HSE predicts that Mg2SnO4 in Pbam has a total spin moment of 0.00 μB/formula unit.

r²SCAN predicts that KGdSeS in P2/m (remark: another spin order may be lower) has a total spin moment of 7.0 μB/formula unit.

GGA-PBEsol gives ZrTiPbO₂ in Cmcm (remark: another spin order may be lower) a total spin moment of 0.61 μB/formula unit.

LDA+SOC predicts that Cr4Te3Se5 in R3 (remark: another spin order may be lower) has a total spin moment of 9.53 μB/formula unit.

r²SCAN gives HfAl₃Si in Cm a total spin moment of 0.00 μB/formula unit.

GGA-PBEsol gives Ru₉Hg₃BC₂ in P3̄m1 (remark: another spin order may be lower) a total spin moment of 2.13 μB/formula unit.

r2SCAN+rVV10 predicts that LaRhO₃ in Pnma has a total spin moment of 0.00 μB/formula unit.

r²SCAN predicts that CuIrO3 in Fd-3m has a total spin moment of 2.0 μB/formula unit.